{"formula": "defect chalcopyrite HgIn2Te4", "xc": "HSE06 hybrid DFT", "calculated band gap [eV]": 1.3, "measured": "band gap 0.86 eV (defect chalcopyrite (uncertain), 298 K)"}